Rb2TlSb2 (C2/m) was studied in r²SCAN+rVV10, where its volume equals 38.2 Å3/atom. Within r²SCAN, Ga2AlBAs4 (I-42m) is found to have a lowest zone-center optical phonon frequency (negative if imaginary) of 105.2 1/cm, a lattice thermal conductivity at room temperature, averaged over x, y and z of 41.99 W/(m K), a lattice thermal conductivity perpendicular to the c axis at room temperature of 44.32 W/(m K), a lattice thermal conductivity parallel to c (300 K) of 37.34 W/(m K) and an average lattice thermal conductivity of the isotopically pure crystal at room temperature of 42.92 W/(m K). Ba2ErCu3O6 (P4/mmm) was studied in r²SCAN+U, where its largest local spin moment inside an atomic sphere, neglecting 4f moments equals 0.59 μ_B. Within r²SCAN, PrSeF (P4/nmm) is found to have a mean Bader effective charge Q_B of Pr of 2.09 e, a mean Bader effective charge Q_B of Se of -1.23 e and a mean Bader effective charge Q_B of F of -0.86 e. Within r²SCAN, VPd4Pt3 (Immm) is found to have a shortest Pt–Pt distance of 2.69 angstrom, a nearest-neighbour V–Pd distance of 2.71 angstrom, a nearest-neighbour V–Pt distance of 2.71 angstrom and a shortest Pd–Pd distance of 2.76 angstrom. Within r²SCAN, TlAgS (Pnma) is found to have a mean Bader effective charge Q_B of Tl of 0.55 e, a mean Bader effective charge Q_B of Ag of 0.31 e and a mean Bader effective charge Q_B of S of -0.87 e. Within r²SCAN, Ca2NiAsN (P4/mmm) is found to have an unscreened intraband plasma energy of 4.62 eV, a lowest bare plasma energy over all polarisations of 1.76 eV, a lowest plasmon frequency of 9.32 eV, a solar absorptance α_s (opaque) of 53 % and a width of the hyperbolic region of 1.64 eV. PtGa2Al6 (Immm) was studied in r²SCAN, where its free-carrier plasma frequency equals 4.71 eV, its rms electron group velocity at E_F equals 8.23 ×10⁵ m/s, its interconnect figure of merit ρλ equals 19.6 ×10⁻¹⁶ Ω m², its lowest plasma frequency ω_p equals 4.07 eV, its ħω_p (max) equals 5.55 eV and its resistivity–mean free path product along the best axis equals 14.4 ×10⁻¹⁶ Ω m². C11H9ClN2 (P-1) was studied in HSE06, where its calculated band gap E_g equals 3.67 eV. Within r²SCAN with HSE06 band edges, a Ni2Si/Si(111) Schottky contact, with Bi segregated at the interface (remark: this method failed its lab check) is found to have a φ_Bn of 0.00 eV and a φ_Bp of 1.12 eV. Within r²SCAN+U, MgNiMn3O8 (R-3m) (temp. 600 K) is found to have a median mean free path of heat carriers of 24 nm, a v_median of heat-carrying phonons of 4.2 km s⁻¹ and a median phonon scattering time for heat-carrying modes of 4.8 ps. Within PET-MAD-S 1.6 (machine-learned potential), CdBe3STe3 (R3m) is found to have a volume of 23.2 Å3/atom. Within the study of a defect (r²SCAN+rVV10, against HSE06's band edges), a cadmium-on-arsenic substitution (Cd_As) in GeAs2Se4 (R-3m) is found to have a defect formation energy (DFE) with E_F at the center of the band gap, under defect-favoring growth conditions of -0.44 eV and a defect formation energy E_f (most stable site, E_F at mid-gap, growth conditions favoring the defect) of -0.44 eV. Within HSE06+SOC, hole carriers in Ba2HfTe2S2 (I4/mmm) is found to have a maximum power factor divided by relaxation time at room temperature of 3.9 ×10¹⁰ W/(m K² s), a maximum power factor divided by relaxation time at 600 K of 12 ×10¹⁰ W/(m K² s) and a maximum power factor divided by relaxation time at 900 K of 21 ×10¹⁰ W/(m K² s). Within r²SCAN, K2Cu2HfS4 (C2/m) is found to have an energy above the convex hull of 0.0 meV atom⁻¹, a cohesive energy (E_coh) of 4.36 eV per atom, a density ρ of 4.59 g/cm³ and a formation enthalpy with spin-orbit coupling of -1.282 eV per atom. Within r²SCAN, Ba3CdTe2O9 (P-3m1) is found to have a principal component of the electric field gradient at the cadmium site of 0.56 ×10²¹ V/m², an EFG asymmetry parameter η at the Cd site of 0.00, a principal component of the electric field gradient at the tellurium site of -10.9 ×10²¹ V/m² and an EFG asymmetry parameter η at the Te site of 0.00.